compound & space group & case & method & result & lab value \\
\hline
tantalum cobalt silicide Ta$_{2}$CoSi$_{2}$ & Immm & - & PBEsol+DMFT & electronic specific-heat coefficient γ 7.740 mJ/(mol K²) & - \\
hafnium titanium nitride HfTi$_{2}$N$_{3}$ & P2$_{1}$/m & - & PBEsol+DMFT & electronic specific-heat coefficient γ 5.610 mJ/(mol K²) & - \\
Fe2Pd6Cu & Fmmm & - & DFT-r2SCAN & energy above the convex hull 0.0 meV per atom; cohesive energy 4.37 eV atom⁻¹; DOS at the Fermi level 0.55 per eV per atom; unenhanced Sommerfeld coefficient γ 11.70 mJ/(mol K²); mass density 10.64 g/cm^3 & - \\
intermetallic LaNiPdAl & P-3m1 & - & DFT-r2SCAN & energy above the convex hull 71 meV per atom; cohesive energy 4.76 eV atom⁻¹; DOS at the Fermi level 0.54 per eV per atom; unenhanced Sommerfeld coefficient γ 5.08 mJ/(mol K²); mass density 6.97 g/cm^3 & - \\
intermetallic Y$_{3}$TiPd$_{12}$ & P4/mmm & - & DFT-r2SCAN & energy above the convex hull 3 meV per atom; cohesive energy 4.97 eV atom⁻¹; DOS at the Fermi level 0.30 per eV per atom; unenhanced Sommerfeld coefficient γ 11.4 mJ/(mol K²); mass density 9.98 g/cm^3 & - \\
intermetallic MoRh & P4/mmm & - & DFT-PBEsol & S(298.15 K) 62.36 J/(mol K) & - \\
La3Ag3Ga8 & Immm & - & DFT-r2SCAN & energy above the convex hull 33 meV per atom; cohesive energy 3.63 eV atom⁻¹; DOS at the Fermi level 0.22 per eV per atom; unenhanced Sommerfeld coefficient γ 7.3 mJ/(mol K²); mass density 7.52 g/cm^3 & - \\
intermetallic Fe$_{7}$Pt & Im-3m & - & DFT-r2SCAN & constant-volume heat capacity at 50 K 29.6 J/(mol K); constant-volume heat capacity at 100 K 101.6 J/(mol K); constant-volume heat capacity at 200 K 164.8 J/(mol K); constant-volume heat capacity at 298 K 182.4 J/(mol K); constant-volume heat capacity at 600 K 195.2 J/(mol K); constant-volume heat capacity at 1000 K 197.6 J/(mol K) & - \\
intermetallic Ca$_{2}$LaZn$_{2}$In$_{2}$ & R-3m & - & DFT-r2SCAN & energy above the convex hull 63 meV per atom; cohesive energy 2.71 eV atom⁻¹; DOS at the Fermi level 0.37 per eV per atom; unenhanced Sommerfeld coefficient γ 6.09 mJ/(mol K²); mass density 5.00 g/cm^3 & - \\
HP2-silicon(IV) sulfide (SiS2) & P2$_{1}$/c & - & DFT-r2SCAN & vibrational entropy at 50 K 6.9 J/(mol K); vibrational entropy at 100 K 21.3 J/(mol K); vibrational entropy at 200 K 48.6 J/(mol K); vibrational entropy at 298 K 70.8 J/(mol K); vibrational entropy at 600 K 117.0 J/(mol K); vibrational entropy at 1000 K 153.9 J/(mol K) & SiS2 (Ibam): standard entropy = 80 J/(mol K) \\
CsCl-type TiCo & - & +6.75% shear strain between [001] and [110] & PBEsol+DMFT & electronic specific-heat coefficient γ 10.634 mJ/(mol K²) & - \\
intermetallic Mn$_{3}$FeCo$_{4}$ & I4/mmm & - & PBEsol+DMFT & electronic specific-heat coefficient γ 84.88 mJ/(mol K²) & - \\
zirconium carbide Zr$_{3}$C$_{2}$ & R-3m & - & DFT-r2SCAN & energy above the convex hull 33 meV per atom; cohesive energy 7.31 eV atom⁻¹; DOS at the Fermi level 0.42 per eV per atom; unenhanced Sommerfeld coefficient γ 5.00 mJ/(mol K²); mass density 6.29 g/cm^3 & - \\
Ni3Pt & Pmmm & - & DFT-r2SCAN & energy above the convex hull 34 meV per atom; cohesive energy 4.97 eV atom⁻¹; DOS at the Fermi level 1.22 per eV per atom; unenhanced Sommerfeld coefficient γ 11.48 mJ/(mol K²); mass density 12.93 g/cm^3; heat of formation with spin-orbit effects included -0.054 eV atom⁻¹ & - \\
Ta2NbAl2 & P4/mbm & - & DFT-r2SCAN & energy above the convex hull 72 meV per atom; cohesive energy 6.18 eV atom⁻¹; DOS at the Fermi level 0.31 per eV per atom; unenhanced Sommerfeld coefficient γ 3.70 mJ/(mol K²); mass density 10 g/cm^3; heat of formation with spin-orbit effects included -0.272 eV atom⁻¹ & - \\
Al$_{2}$CS & P-4m2 & - & DFT-PBEsol & S(298.15 K) 65.76 J/(mol K) & - \\
lanthanum nickel rhodium germanide La$_{3}$Ni$_{2}$Rh$_{2}$Ge$_{4}$ & Immm & - & DFT-r2SCAN & energy above the convex hull 0.0 meV per atom; cohesive energy 5.20 eV atom⁻¹; DOS at the Fermi level 0.55 per eV per atom; unenhanced Sommerfeld coefficient γ 14.3 mJ/(mol K²); mass density 7.83 g/cm^3 & - \\
yttrium copper selenide Y$_{3}$CuSe$_{6}$ & P-1 & +2% uniaxial strain along [001] & PBEsol+DMFT & electronic specific-heat coefficient γ 4.24 mJ/(mol K²) & - \\
MnV(PO$_{4}$)$_{2}$F$_{2}$ & P-1 & - & r2SCAN+U & constant-volume heat capacity at 50 K 29 J/(mol K); constant-volume heat capacity at 100 K 87 J/(mol K); constant-volume heat capacity at 200 K 178 J/(mol K); constant-volume heat capacity at 298 K 232 J/(mol K); constant-volume heat capacity at 600 K 305 J/(mol K); constant-volume heat capacity at 1000 K 332 J/(mol K) & - \\
intermetallic Ca$_{2}$Au$_{4}$ZnAl$_{3}$ & P-4m2 & - & DFT-r2SCAN & energy above the convex hull 11 meV per atom; cohesive energy 3.66 eV atom⁻¹; DOS at the Fermi level 0.46 per eV per atom; unenhanced Sommerfeld coefficient γ 10.8 mJ/(mol K²); mass density 8.35 g/cm^3; heat of formation with spin-orbit effects included -0.672 eV atom⁻¹ & - \\
Nb$_{2}$TeS$_{3}$ & Pm & - & r2SCAN+rVV10 & constant-volume heat capacity at 50 K 30.0 J/(mol K); constant-volume heat capacity at 100 K 74.4 J/(mol K); constant-volume heat capacity at 200 K 120.0 J/(mol K); constant-volume heat capacity at 298 K 134.4 J/(mol K); constant-volume heat capacity at 600 K 145.8 J/(mol K); constant-volume heat capacity at 1000 K 148.2 J/(mol K) & - \\
scandium iron germanide ScFe$_{6}$Ge$_{4}$ & R-3m & - & DFT-r2SCAN & constant-volume heat capacity at 50 K 54 J/(mol K); constant-volume heat capacity at 100 K 154 J/(mol K); constant-volume heat capacity at 200 K 232 J/(mol K); constant-volume heat capacity at 298 K 254 J/(mol K); constant-volume heat capacity at 600 K 270 J/(mol K); constant-volume heat capacity at 1000 K 273 J/(mol K) & - \\
2H-LiNbS2 & P63/mmc & - & DFT-r2SCAN & constant-volume heat capacity at 50 K 8.0 J/(mol K); constant-volume heat capacity at 100 K 34.4 J/(mol K); constant-volume heat capacity at 200 K 72.0 J/(mol K); constant-volume heat capacity at 298 K 85.6 J/(mol K); constant-volume heat capacity at 600 K 96.0 J/(mol K); constant-volume heat capacity at 1000 K 98.4 J/(mol K) & - \\
LaTeF & P4/nmm & - & DFT-r2SCAN & S(298.15 K) 112.86 J/(mol K) & - \\
intermetallic Ca$_{2}$NiPtGa & Imm2 & - & PBEsol+DMFT & electronic specific-heat coefficient γ 5.415 mJ/(mol K²) & - \\
intermetallic Mg$_{8}$Rh$_{2}$Au & C2/m & - & DFT-r2SCAN & energy above the convex hull 26 meV per atom; cohesive energy 2.92 eV atom⁻¹; DOS at the Fermi level 0.33 per eV per atom; unenhanced Sommerfeld coefficient γ 8.6 mJ/(mol K²); mass density 5.00 g/cm^3; heat of formation with spin-orbit effects included -0.377 eV atom⁻¹ & - \\
intermetallic Mn$_{3}$Pd$_{2}$Pt$_{3}$ & Cmmm & - & DFT-r2SCAN & energy above the convex hull 14 meV per atom; cohesive energy 4.94 eV atom⁻¹; DOS at the Fermi level 0.46 per eV per atom; unenhanced Sommerfeld coefficient γ 8.72 mJ/(mol K²); mass density 13.46 g/cm^3; heat of formation with spin-orbit effects included -0.559 eV atom⁻¹ & - \\
intermetallic TaNbWMo & P4/nmm & - & PBEsol+DMFT & electronic specific-heat coefficient γ 5.680 mJ/(mol K²) & - \\
intermetallic ScRuNiSn & F-43m & - & PBEsol+DMFT & electronic specific-heat coefficient γ 9.332 mJ/(mol K²) & - \\
CsCuSiS$_{4}$ & I4/mcm & element: Cu & harmonic phonons in HSE06 (as a correction to r2SCAN's) & ω$_{upper}$/ω$_{lower}$ of the lowest phonon gap (HSE06, 1 if none) 1.18; harmonic ZPVE at the HSE06 level 42.8 meV per atom; vibrational contribution to the entropy at T = 298 K at the HSE06 level 237.3 J/(mol K); heat capacity at 298 K in the harmonic approximation (HSE06) 151.9 J/(mol K); average vibrational frequency of Cu (HSE06) 203 cm^-1; HSE06 mean force constant of Cu 221 N/m & - \\
strontium lanthanum yttrium selenide Sr$_{2}$LaYSe$_{4}$ & P2/m & - & r2SCAN+rVV10 & energy above the convex hull 47 meV per atom; cohesive energy 5.14 eV atom⁻¹; DOS at the Fermi level 0.40 per eV per atom; unenhanced Sommerfeld coefficient γ 7.60 mJ/(mol K²); mass density 5.38 g/cm^3 & - \\
UNpFeIr & F-43m & - & DFT-r2SCAN & energy above the convex hull 10 meV per atom; cohesive energy 5.78 eV atom⁻¹; DOS at the Fermi level 0.49 per eV per atom; unenhanced Sommerfeld coefficient γ 4.60 mJ/(mol K²); mass density 17.75 g/cm^3; heat of formation with spin-orbit effects included -0.382 eV atom⁻¹ & - \\